Task: estimate the rev-vdW-DF2 result for Br3F (Cmc21).
Answer: unit-cell volume 434.0 Å³, number of atoms in the cell 16 and volume per atom 27.13 Å³

Task: estimate the r2SCANh result for Sr3Al2As4 (C2/c).
Answer: unit cell volume (36 atoms) 968.4 Å³

Q: What does r²SCAN give for Mo2IrB2 (Pnnm)?
A: The unit cell volume is 223.8 Å³ and the number of formula units Z is 4.

Q: What does r²SCAN give for SrYSnSb3 (P3m1)?
A: The unit cell volume is 777.6 Å³ and the number of formula units Z is 4.

Q: What does SCAN+rVV10 give for cubic CaCrO3 (remark: not the ground state)?
A: The conventional cell volume is 52.77 Å³, the number of formula units Z is 1 and the volume per atom is 10.55 Å³.

Q: What does LDA give for CdMgSe2 (P3m1)?
A: The cell volume V is 105.3 Å³ and the number of formula units Z is 1.

Task: estimate the GGA-PBEsol result for LiBa2CuAs2 (P-6m2).
Answer: unit cell volume 150.6 Å³ and number of atoms in the cell 6

Q: What does r2SCAN+rVV10 give for Sc2TiSnO6 (P-3c1)?
A: The unit cell volume (Z = 4) is 545.6 Å³.